| crystal | space group | system | theory | remark | result |
|---|---|---|---|---|---|
| Ba3P6O6N8 | P-3 | - | r²SCAN+rVV10 | - | theoretical band-gap energy 5.09 eV |
| ordered BeSe0.5S0.5 | #122 | vacancy on the S sublattice | DD-RSH-CAM | further charges may be stable | double donor level (+1/+2) above Ev 2.32 eV; double donor level (+1/+2) below Ec 1.90 eV; donor level (0/+1) above Ev 2.38 eV; donor level (0/+1) below Ec 1.84 eV |
| Li3 Np1 O4 | #139 | - | HSE06 hybrid DFT | - | theoretical smallest direct band-gap energy Eg,dir 3.38 eV |
| 6H-SiC(000-1) covered by LaGa2 | - | - | r2SCAN meta-GGA | - | energy per unit interface area 1.85 J m-2 |
| Ag4Zn2InGa | Cmmm | +1.5% uniaxial strain along [001], other dimensions held | PET-MAD-S 1.6 (machine-learned potential) | - | softest optical mode frequency at q = 0 (negative if unstable) 41.38 cm⁻¹ |
| Cu1 K2 O12 P4 | #9 | - | HSE06 hybrid DFT | - | theoretical smallest direct band-gap energy Eg,dir 4.67 eV |
| Ba2 Hf1 O6 Zr1 | #123 | -2.4% biaxial strain in (001), no Poisson relaxation | PET-OMat-S (machine-learned potential) | - | strain energy 22.23 meV per atom; average in-plane stress (tensile positive) -10.56 GPa |
| Co5 Ga1 | #12 | - | MACE-MPA-0 (machine-learned potential) | - | K0 175 GPa |
| (10-10)-oriented C14 Laves phase KNa2 surface | - | 12.7 Å thick | GGA-PBEsol | - | work function 2.46 eV |
| La2 Mg1 Ni2 | #127 | - | r2SCAN meta-GGA | - | Drude plasma frequency in the a direction 3.1 eV; ħω_p,c 3.6 eV |
| Ir1 Lu1 O6 Ra2 | #225 | - | r2SCAN meta-GGA | - | interband contribution to ε2 at 0.5 eV 3.0; interband contribution to ε2 at 0.75 eV 0.40; interband contribution to ε2 at 1 eV 0.06; interband contribution to ε2 at 1.25 eV 0.00; interband contribution to ε2 at 1.5 eV 0.00; interband contribution to ε2 at 2 eV 1.7 |
| Ba2Sn3O8 | C2/m | (110) surface, 5.7 Å film | GGA-PBEsol | - | surface ionization potential 4.92 eV |